Simulation summary

crystal, space group, system, method, remark, result
Cs2TlAsF6, Fm-3m, -, r2SCAN, -, nearest neighbours (As–F) 2.05 Å; nearest neighbours (Tl–F) 2.65 Å; nearest neighbours (Cs–F) 3.34 Å
ordered Hf0.5Zr0.5O2, Pc, "nearest-neighbor W_Hf–Y_Hf pair, modeled as an ordered alloy", HSE06, some electrons of W_Hf–Y_Hf(-5) may be the host's own; W_Hf–Y_Hf(-5) may not be converged, net spin moment (charge -5) 0 μB
Ag2AuTaTe4, P-42m, -, r²SCAN+rVV10, -, volume 31 Å³ per atom
MnPd8Sn2, Immm, -, r2SCAN, -, nearest neighbours (Pd–Sn) 2.68 Å; nearest neighbours (Mn–Pd) 2.73 Å
Er3CuSnS7, P6_3, Sb_Sn defect, r²SCAN with HSE06 band edges, -, zero phonon line (electron capture at charge +1) 1.25 eV; relaxation energy (electron capture at charge +1) 0.57 eV; mean phonon energy (electron capture at charge +1) 36 meV; lower bound on the Huang Rhys factor (electron capture at charge +1) 15.7; classical barrier to nonradiative capture (electron capture at charge +1) 0.21 eV; emission peak if radiative (electron capture at charge +1) 0.69 eV
AgNCO, Cmcm, -, HSE06+D3, -, volume 16 Å³ per atom
non-crystalline Hf0.76Ti0.14Zr0.1O2, -, -, r²SCAN+rVV10, a learned potential made the glass, density 8.333 g/cm³; Young's modulus 150.473 GPa; mean coordination of the cations 6.332; mean bond length 2.091 Å; formation energy -3.664 eV/atom
GdSnO, P4/nmm, -, PBEsol, -, resistivity at 300 K 26 μΩ cm
Zn2(BO3)(OH)·H2O, P1, -, r²SCAN+rVV10, -, "electrons per atom (filled shells, O 2p) 5.2; band centre from the valence band top (filled shells, O 2p) -3.26 eV"
BaRuO4, P2_1/c, -, r2SCAN, -, bulk modulus 49 GPa
AuIn2Sn2Sb, R-3m, -, r²SCAN+SOC, -, energy of formation 0.0 eV per atom
CsCaLaCl6, P312, -, PET-MAD-S 1.6 (machine-learned potential), -, lowest optical phonon at the zone centre (negative if imaginary) 33.07 cm⁻¹
TaO2.14N0.24 on SiGe3, -, -, dielectric-dependent PBE0, a learned potential made the glass; this method failed its lab check, computed insulator gap 4.783 eV
C10H16O10Zn, P-1, electrons, r²SCAN + spin-orbit coupling, -, highest power factor over relaxation time (300 K) 8.4 ×10¹⁰ W/(m K² s); highest power factor over relaxation time (600 K) 13 ×10¹⁰ W/(m K² s); highest power factor over relaxation time (900 K) 15 ×10¹⁰ W/(m K² s)
SrNi12B6, R-3m, -, r2SCAN, -, width of the hyperbolic range of photon energy 0.00 eV; chroma C* 6; lightness L* 79; redness a* 1; yellowness b* 6; least plasma energy over polarisations 3.23 eV
Ni4Ag3, I4/mmm, -, PET-OMat-S (machine-learned potential), -, energy of formation 0.2 eV per atom
C3H12CuN2O9S, P-1, -, r²SCAN+rVV10, -, field gradient Vzz (S) -1.10 ×10²¹ V/m²; field gradient's asymmetry (S) 0.77; quadrupole coupling size (S) 1.84 MHz; highest NQR line (S) 1.01 MHz
Hf3Ni2PtZn3, P-62m, -, r2SCAN, -, colour CIELAB (L*) 79; colour CIELAB (a*) -7; colour CIELAB (b*) -1; colour CIELAB (C*) 7
P63/mmc Ta3AlC2(0001) on R-3m KLaO2(10-14), -, -, r²SCAN+rVV10, -, shortest distance across 2.05 Å; interface dipole 4.20 eV
Na2Si2Se5, Cmcm, -, r²SCAN+rVV10 shifted to the HSE06 gap, -, refractive index at 589 nm (along a) 2.39; refractive index at 589 nm (along b) 2.34; refractive index at 589 nm (along c) 2.34
Sc5Ge2Bi, I4/mcm, -, r2SCAN, -, electrons outside the atoms per formula unit 0.28
BaLaAuSeS2, Cmcm, S vacancy, r²SCAN+rVV10 with HSE06 band edges, further charges may be stable, zero phonon line (electron capture at charge +2) 1.68 eV; relaxation energy (electron capture at charge +2) 0.82 eV; mean phonon energy (electron capture at charge +2) 13 meV; lower bound on the Huang Rhys factor (electron capture at charge +2) 62.8; classical barrier to nonradiative capture (electron capture at charge +2) 0.22 eV; emission peak if radiative (electron capture at charge +2) 0.86 eV
Li6CuB4O10, P-1, at 600 K, r2SCAN, -, frequency below which heat is carried in 100 nm grains (50%) 82 cm-1; frequency below which heat is carried in 100 nm grains (90%) 375 cm-1
monoclinic wolframite ScNbO4, -, -, r2SCAN, -, quadrupole coupling size (Nb) 53.3 MHz; highest NQR line (Nb) 8.74 MHz
LaCu2In3, P6/mmm, -, r2SCAN, -, lowest optical phonon at the zone centre (negative if imaginary) 36.99 cm⁻¹
Mg2Mn3O8, C2/m, 600 K, r²SCAN+U, -, frequency below which heat is carried in 100 nm grains (50%) 119 cm-1; frequency below which heat is carried in 100 nm grains (90%) 281 cm-1
L12 FePd3, Pm-3m, without spin polarization, r2SCAN, -, volume 14 Å³ per atom
AgCuGa2O4, P-6m2, "Cu_Ag defect, under the most favorable growth conditions for the defect", r²SCAN with HSE06 band edges, -, formation energy with Fermi level in mid gap -0.07 eV
Ba2TiO3F, P4/nmm, -, r²SCAN+U, -, electron mass (in the ab plane) 0.67 m_e
Li3TmBi2Se6, C2/m, -, r²SCAN shifted to the HSE06 gap, -, refractive index at long wavelengths 3.03; electronic permittivity 9.18; refractive index at 589 nm 3.47; birefringence at long wavelengths 0.164; birefringence at 589 nm 0.271; onset of direct absorption at 1 per μm 2.72 eV
AlGaSe2, Cm, -, LDA, doubtful: it includes the strain energy of another functional's geometry, energy of formation -0.6 eV per atom
Ta8NiB6, C2/m, far pair, HSE06, -, density of states within about 0.4 eV of the Fermi level 0.314 states/eV per atom